[r2SCAN] KP in P212121: magnetic moment per formula unit = 0.00 μB
[LDA] TiVO4 in I-4m2: magnetic moment = 0.89 μB per formula unit
[PBEsol] TiMo in Cmmm: net moment per formula unit = 0.00 μB
[r2SCAN] LaMnNi2 in R-3m: magnetic moment = 0.00 μB/formula unit
[r²SCAN+U] Ra2V3HP6O22 in P-1: total magnetic moment = 6.00 μB/formula unit
[r2SCAN] half-Heusler LiAlSn in F-43m: magnetic moment = 0.00 μB/formula unit
[r2SCAN] Pd3Au2Cd in C2/m: magnetic moment = 0.00 μB/formula unit
[r²SCAN+rVV10] C28H28N2NiO2S4 in P-1: magnetic moment = 2.00 μB per formula unit
[r2SCAN] CrTi5MoN7 in R3m (remark: another spin order may be lower): magnetic moment per formula unit = 2.38 μB
[r²SCAN+U] NbV3O10 in P2_1: magnetic moment = 0.00 μB/formula unit
[SCAN] CrNbZn4 in F-43m (remark: another spin order may be lower): total spin moment = 1.00 μB per formula unit
[r2SCAN] K4BN2Cl in Pmm2: total spin moment = 0.00 μB/formula unit
[PBEsol] WCr2PtP in P4/mmm: magnetic moment = 0.00 μB per formula unit
[r²SCAN+rVV10] C4H2CuN2O2 in C2/c: magnetic moment per formula unit = 0.00 μB
[r2SCAN] InTiS2 in R-3m: total magnetic moment = 0.00 μB per formula unit
[r2SCAN] La2SbO2 in I4/mmm: net magnetic moment = 0.00 μB per formula unit
[r²SCAN+rVV10] BiScTeO6 in P-31c: net moment per formula unit = 0.00 μB
[r2SCAN] RbMnAs in P4/nmm: net magnetic moment = 0.00 μB/formula unit
[r²SCAN+rVV10] Zr2ReRh in Fm-3m: net magnetic moment = 0.00 μB/formula unit
[r²SCAN+rVV10] V2MoTe6 in P-1 (remark: doubtful; another spin order may be lower): total magnetic moment = 1.67 μB per formula unit
[r2SCAN] Y2SnSe in Cmcm: net moment = 0.00 μB/formula unit
[r2SCAN] PtCuBe4 in F-43m: net magnetic moment = 0.00 μB/formula unit
[HSE06] Fe4Pd3Ni in I4/mmm: net magnetic moment = 14.47 μB/formula unit
[r²SCAN+U] nickel(IV) fluoride (NiF4) in I4/mmm: total magnetic moment = 1.26 μB/formula unit
[PBE] SmMn2SiC in Cmcm (remark: 4f moments left out): total spin moment = 2.72 μB/formula unit
[PBEsol] cubic zirconium(III) nitride: total magnetic moment = 0.00 μB per formula unit
[r2SCAN] ZrNi4In in F-43m: magnetic moment per formula unit = 0.23 μB
[r2SCAN] U2TiC2 in Pm: total magnetic moment = 0.2 μB/formula unit
[PBE+U] SnB2CrO6 in P-1: total magnetic moment = 0.00 μB per formula unit
[r²SCAN+rVV10] thallic chloride (TlCl3) in C2/m: magnetic moment = 0.00 μB/formula unit
[r²SCAN+rVV10] RhTl in P6/mmm: magnetic moment per formula unit = 0.00 μB
[r2SCAN] NiGeS in Pmn2_1: total spin moment = 0.00 μB per formula unit